Simulation summary

r²SCAN gives HfMo2O [Cmmm, no. 65] an E_form of -0.7 eV atom⁻¹. r2SCAN+U predicts that Tl2UF6 [Immm, no. 71] has a Tl 6s electron count per atom (filled states) of 1.9, an occupied Tl 6s band center relative to the valence band maximum of -3.61 eV, a Tl 6p electron count per atom (filled states) of 0.4, an occupied Tl 6p band center relative to the valence band maximum of -5.05 eV, a U 6d electron count per atom (filled states) of 1.1 and an occupied U 6d band center relative to the valence band maximum of -5.75 eV.